DFT results

| Compound | Case | Functional | Remark | σ of the vertical level E − EV over sites, q = +2 → +1 [eV] |
|---|---|---|---|---|
| SiN₁.₃₃₃ glass | H incorporated on the N site | hybrid DFT (HSE06) | this method missed its lab check in oxides; a learned potential made the glass; only 3 of 6 sites gave a value | 0.50 |